First-principles data

Lu2WO6 (space group P42/mnm) by DFT-HSE06 => unit-cell volume 233.6 Å³, number of formula units Z 2
cobalt iron fluoride CoFeF6 (space group P-1) by r2SCAN+U => unit-cell volume 108.3 Å³, number of atoms in the cell 8